According to harmonic phonons in HSE06 (as a correction to r2SCAN's, with PBEsol+U's Born charges), Rb$_4$Fe$_2$O$_5$ (space group C2/c) has a vibrational entropy at 298 K by HSE06 of 360 J/(mol K), a harmonic heat capacity at 298 K by HSE06 of 236 J/(mol K), a ratio of the lowest phonon gap's upper edge to its lower (1 if there is no gap) by HSE06 of 1.08, a highest phonon at Γ without the LO shift by HSE06 of 760 cm⁻¹, a most imaginary phonon (negative, or 0 if there is none) by HSE06 of 0 cm⁻¹ and a lowest optical phonon at Γ (negative if imaginary) by HSE06 of 27 cm⁻¹. According to r2SCAN, CeMgNi$_4$ (space group F$\bar{4}$3m) has an energy above hull of 0.0 meV/atom, a cohesive energy of 4.38 eV/atom, a states at Fermi level of 0.28 per eV per atom, an unenhanced Sommerfeld coefficient of 3.96 mJ/(mol K²) and a density of 7.86 g/cm³. At the r2SCAN level, Ru$_3$Rh (space group Pmm2) shows an energy above hull of 16 meV/atom, a cohesive energy of 6.07 eV/atom, a states at Fermi level of 0.86 per eV per atom, an unenhanced Sommerfeld coefficient of 8.16 mJ/(mol K²) and a density of 12.46 g/cm³. According to PBEsol+DMFT, Ni$_2$Pd$_8$Ga (space group C2/m) has an electronic heat capacity coefficient γ of 52.67 mJ/(mol K²). According to r2SCAN, Ti$_6$Ir$_5$Zn (space group C2/m) has an energy above hull of 3 meV/atom, a cohesive energy of 6.28 eV/atom, a states at Fermi level of 0.42 per eV per atom, an unenhanced Sommerfeld coefficient of 11.8 mJ/(mol K²), a density of 12.17 g/cm³ and a formation energy with spin-orbit coupling of -0.844 eV/atom. According to r2SCAN, Y$_2$NiPt$_3$Ga$_4$ (space group P$\bar{4}$m2) has an energy above hull of 35 meV/atom, a cohesive energy of 5.07 eV/atom, a states at Fermi level of 0.53 per eV per atom, an unenhanced Sommerfeld coefficient of 12.6 mJ/(mol K²), a density of 10.24 g/cm³ and a formation energy with spin-orbit coupling of -0.932 eV/atom. According to PBEsol+DMFT, Hf$_3$TiCN$_3$ (space group Pm$\bar{3}$m) has an electronic heat capacity coefficient γ of 7.688 mJ/(mol K²). According to r2SCAN+rVV10, harmonic, GaAl$_2$Sb$_3$ (space group Cc) has a top of the phonon spectrum by r2SCAN of 333 cm⁻¹, a vibrational entropy at 298 K by r2SCAN of 204.6 J/(mol K), a most imaginary phonon (negative, or 0 if there is none) by r2SCAN of 0 cm⁻¹, a root-mean-square displacement of Sb along one axis at 0 K by r2SCAN of 0.039 Å, a mean frequency of Sb's vibrations by r2SCAN of 124 cm⁻¹ and a mean force constant of Sb by r2SCAN of 150 N/m. According to PBEsol+DMFT, Ti$_2$FeCoAl$_8$ (space group I4/mmm) (at the lattice parameters of Mn$_2$FeCoAl$_8$) has an electronic heat capacity coefficient γ of 29.83 mJ/(mol K²). According to PET-MAD, harmonic, at constant volume, on a structure that the potential relaxed and DFT didn't, Ni$_2$TaSi (space group P6$_3$/mmc) has a harmonic heat capacity at 298 K by a learned potential of 90.4 J/(mol K). At the PBEsol+DMFT level, V$_3$Fe$_4$ (space group I4/mmm) (under biaxial strain of +1% in the (001) plane) shows an electronic heat capacity coefficient γ of 114.03 mJ/(mol K²). At the PBEsol+DMFT level, MgZrFe$_4$ (space group F$\bar{4}$3m) shows an electronic heat capacity coefficient γ of 102.00 mJ/(mol K²).